{"formula": "U₂Np₃ScP₆", "sg": "No. 12", "xc": "r2SCAN meta-GGA", "computed electronic band gap [eV]": 0.00}
{"formula": "CuMgGaSe₃", "sg": "No. 8", "xc": "r2SCAN meta-GGA", "r2SCAN high-frequency relative permittivity": 7.22}